Formula & Space group & Theory & g(E$_F$) [per eV per atom] \\
\hline
CaCoGe$_2$ & Cmcm & DFT (r2SCAN) & 0.49 \\
Pd$_2$Pt$_4$Sn & P1 & DFT (r2SCAN) & 0.95 \\
LaIr4Sn6 & I-42m & DFT (r2SCAN) & 0.31 \\
ordered CoGa$_{0.2}$Al$_{0.8}$ & P4/mmm & DFT (r2SCAN) & 0.20 \\
Sc$_5$Pt$_2$Ga$_5$ & C2/m & DFT (r2SCAN) & 0.48 \\
SrAg$_3$In$_6$ & P2$_1$/m & DFT (r2SCAN) & 0.32 \\
Ni$_3$RhGe$_4$ & Pm & DFT (r2SCAN) & 0.27 \\
Nb2MoTe6 & C2/m & r²SCAN+rVV10 & 0.30 \\
YZrSi & P4/nmm & DFT (r2SCAN) & 0.71 \\
BaSrPt & C2/m & r²SCAN+rVV10 & 0.37 \\
ZrPdZn & P$\bar{6}$2m & DFT (r2SCAN) & 0.60 \\
Fe$_2$RhPt$_5$ & Pbam & DFT (r2SCAN) & 0.63 \\
Ca$_2$Pd & P$\bar{6}$2m & DFT (r2SCAN) & 0.52 \\
Mg$_3$Pt$_{12}$Ge & P4/mmm & DFT (r2SCAN) & 0.82 \\
ordered Mg$_{0.5}$Zn$_{1.5}$Cu & P6$_3$/mmc & DFT (r2SCAN) & 0.22 \\
Y$_2$PtZn & Fm$\bar{3}$m & DFT (r2SCAN) & 0.45 \\
LaRhPtIn & P$\bar{3}$m1 & DFT (r2SCAN) & 0.53 \\
Sc$_6$Pt$_2$C & P2$_1$/c & DFT (r2SCAN) & 0.88 \\
Hf2TaNi & P4/mmm & DFT (r2SCAN) & 0.67 \\
PdGa3 & Pnma & DFT (r2SCAN) & 0.29 \\
MgTi$_2$Rh$_5$B$_2$ & P4/mbm & DFT (r2SCAN) & 0.26 \\
Ag$_3$Zn$_3$Ga$_2$ & C2/m & DFT (r2SCAN) & 0.26 \\
Ni14IrSn & Amm2 & DFT (r2SCAN) & 1.11 \\
CaPd6Al12 & R-3m & DFT (r2SCAN) & 0.22 \\